[DFT (PBE)] rock-salt silver(I) fluoride in Fm-3m, #225: cell volume V = 126.2 Å³, number of atoms in the cell = 8, volume per atom = 15.78 Å³
[r2SCAN+rVV10] yttrium orthoaluminate perovskite: conventional cell volume = 202.2 Å³, number of formula units Z = 4
[DFT (r2SCAN)] Ca2Mg2S3Se in Amm2, #38: unit cell volume = 367.3 Å³, number of formula units Z = 2
[DFT (r2SCAN)] Ag3Sr in R-3m, #166: conventional cell volume (hexagonal axes, Z = 3) = 300.6 Å³, volume per atom = 25.05 Å³
[AM05] antiperovskite tetracobalt nitride: cell volume V = 49.15 Å³, number of atoms in the cell = 5
[SevenNet-l3i5 (machine-learned potential)] Ni2SnW in Fm-3m, #225: unit-cell volume = 227.0 Å³, number of formula units Z = 4
[r2SCAN+D3(BJ)] BGa3N4 in P-43m, #215: unit-cell volume (Z = 1) = 79.56 Å³, volume per atom = 9.946 Å³
[DFT (LDA)] HfP4Zr3 in Pm-3m, #221: unit cell volume = 140.2 Å³, number of formula units Z = 1, volume per atom = 17.53 Å³